Computed values

FeZr3F15 [R-3c] was studied in r2SCAN+U shifted to the HSE06 gap, where its absorption threshold for vertical transitions at α = 1 μm⁻¹ equals 5.86 eV, its theoretical absorption threshold measured from the band-gap energy equals 0.35 eV, its absorption threshold for vertical transitions at α = 10 μm⁻¹ equals 5.99 eV, its α at 589 nm (direct transitions only) equals 0.00 per μm and its ideal PCE at 0.5 μm absorber thickness (direct transitions only) equals 0.0 %.
Li2FeGaO4 [P2/m] was studied in r2SCAN+U shifted to the HSE06 gap, where its absorption threshold for vertical transitions at α = 1 μm⁻¹ equals 3.82 eV, its theoretical absorption threshold measured from the band-gap energy equals 0.72 eV, its absorption threshold for vertical transitions at α = 10 μm⁻¹ equals 4.61 eV, its α at 589 nm (direct transitions only) equals 0.00 per μm and its ideal PCE at 0.5 μm absorber thickness (direct transitions only) equals 0.7 %.